compound & space group & functional & remark & result \\
\hline
ordered Ge0.375Si0.625 & R3m, no. 160 & SCAN & doubtful: it includes the strain energy of another functional's geometry & formation energy 0.02 eV/atom \\
InN6Sc2Y3 & P-3m1, no. 164 & DFT (PBEsol) & doubtful & static dielectric constant 63.0 \\
BiNaO2 & C2/c, no. 15 & r2SCAN meta-GGA & - & mean electron effective mass 0.41 m_e \\
F4FeH & C2/c, no. 15 & r2SCAN+U+rVV10 & - & energy above hull 76 meV/atom; density 3.47 g/cm³ \\